Calculated properties

Calculations on Hf2 Pd3 (space group P4/mmm) with DFT-r2SCAN yield a unit cell volume (15 atoms) of 270.6 Å³.
With DFT-r2SCAN, we obtain for Al1 Ba5 Zn4 (space group P4/mmm) a unit cell volume of 342.6 Å³ and a number of atoms in the cell of 10.
Calculations on As1 P1 Ta2 (space group Imm2) with DFT-PBE yield a unit cell volume of 134.2 Å³ and a number of formula units Z of 2.
Calculations on Ac2 Co1 Ni1 O6 (space group I4/m) with r2SCAN+U yield a unit cell volume (20 atoms) of 244.4 Å³ and a volume per atom of 12.22 Å³.
Calculations on Al4 Cu1 Pt3 (space group Pmmm) with DFT-r2SCAN yield a unit cell volume of 112.4 Å³, a number of formula units Z of 1 and a volume per atom of 14.05 Å³.
With DFT-PBEsol, we obtain for Co1 Cu1 (space group Pm$\bar{3}$m) a unit cell volume of 21.89 Å³ and a number of atoms in the cell of 2.
With DFT-PBE, we obtain for Ir1 Lu2 Na1 (space group Fm$\bar{3}$m) a unit cell volume (16 atoms) of 340.2 Å³.
Calculations on Sc3 Zr1 (space group Pmmn) with OFR2 yield a unit cell volume (8 atoms) of 190.0 Å³.
With DFT (LDA), we obtain for antifluorite diberyllium boride a unit cell volume of 91.56 Å³, a number of formula units Z of 4 and a volume per atom of 7.630 Å³.
Calculations on Al2 As4 Be1 Ge2 (space group C2) with r2SCAN+rVV10 yield a unit cell volume of 3077 Å³ and a number of formula units Z of 16.
Calculations on Ru4 Ti1 W3 (space group I4/mmm) with OFR2 yield a unit cell volume of 234.2 Å³ and a number of formula units Z of 2.
Calculations on C3 Ge5 (space group P$\bar{4}$3m) with DFT-r2SCAN yield a unit cell volume of 115.0 Å³, a number of atoms in the cell of 8 and a volume per atom of 14.37 Å³.
With r2SCAN+rVV10, we obtain for Ag1 Ba1 Br3 (space group Cmcm) a unit cell volume of 596.8 Å³ and a number of atoms in the cell of 20.
Calculations on Mo3 Nb1 Re4 (space group Im$\bar{3}$m) with DFT-r2SCAN yield a unit cell volume (16 atoms) of 247.5 Å³.
Calculations on C1 Cr3 N1 (space group Cmcm) with DFT-r2SCAN yield a unit cell volume of 193.6 Å³ and a number of atoms in the cell of 20.
With DFT-r2SCAN, we obtain for Ga2TiO5 (space group Pnma) a unit cell volume (Z = 4) of 391.4 Å³ and a volume per atom of 12.23 Å³.
With PET-OMat-S+D3(BJ) (machine-learned potential), we obtain for C1 O1 Te1 (space group R3m) a unit cell volume (hexagonal axes, Z = 3) of 238.4 Å³.
With DFT-HSE06, we obtain for Cd3 O14 Pb1 Ta4 (space group R$\bar{3}$m) a unit cell volume (hexagonal axes, Z = 3) of 863.9 Å³ and a volume per atom of 13.09 Å³.
Calculations on Cs2 F6 Fr1 Sc1 (space group I4/m) with DFT-PBEsol yield a unit cell volume (Z = 2) of 439.7 Å³.
Calculations on Bi4 Hg3 Li2 Pb1 (space group P4/mmm) with r2SCAN+rVV10 yield a unit cell volume of 261.1 Å³ and a number of formula units Z of 1.
With DFT-PBEsol, we obtain for Co6 Ge6 Hf1 (space group P6/mmm) a unit cell volume (Z = 1) of 165.0 Å³.
With PET-OMat-S (machine-learned potential), we obtain for Au1 Cl3 In2 (space group P$\bar{3}$m1) a unit cell volume (Z = 1) of 171.3 Å³.
Calculations on Co8 Ni12 P6 Sc3 (space group Fm$\bar{3}$m) with DFT-r2SCAN yield a unit cell volume (Z = 4) of 1333 Å³.
With PET-MAD-S 1.6 (machine-learned potential), we obtain for R8 elemental silicon a unit cell volume (hexagonal axes) of 436.6 Å³ and a number of atoms in the cell of 24.